First-principles data

DFT-PBEsol run on ordered Ga₀.₂₅In₀.₇₅As [P2/m, no. 10], P = 6 GPa finished: lowest optical phonon frequency at Γ (imaginary shown as negative) = 18.89 cm⁻¹
AM05 run on half-Heusler TaIrGe finished: m_e* = 0.27 m_0
r²SCAN+rVV10 run on C₇H₆ClN₃ [P2₁/c, no. 14] finished: m_e* (4° from [100]) = 1.9 m_0, electron effective mass along [010] = 2.5 m_0, conduction-band effective mass at 4° from the normal to the (001) plane = 7.3 m_0
DFT (r2SCAN) run on Y₃Si (yttrium silicide), (010)-oriented slab, with a thickness of about 14 Å finished: electron work function = 2.98 eV
DFT (r2SCAN) run on Rh₄Si₅ (rhodium silicide) [P2₁/m, no. 11], isolated Ga impurity (remark: it replaces Si) finished: solution enthalpy at the solid solubility limit = -0.19 eV, volume change ΔV = 1.3 Å³ per solute atom
DFT (r2SCAN) run on Fr₄Mg₃H₁₀ (francium magnesium hydride) [Cmce, no. 64] finished: d_NN(Mg–H) = 1.89 Å, d_NN(Fr–H) = 3.08 Å
hybrid DFT (HSE06) run on ordered CaHf₀.₅Zr₀.₅O₃ [P2₁/c, no. 14], Nb substituting for Hf finished: donor level (1+/0) above E_v = 4.31 eV, donor level (1+/0) below E_c = 1.55 eV, acceptor level (0/1-) above E_v = 4.85 eV, acceptor level (0/1-) below E_c = 1.01 eV, double acceptor level (1-/2-) above E_v = 5.59 eV, double acceptor level (1-/2-) below E_c = 0.26 eV
DFT (r2SCAN) run on SrCo₂As₂ (strontium cobalt arsenide) [I4/mmm, no. 139], (001) face, terminated by a half-occupied layer of Sr over As finished: electron work function = 1.61 eV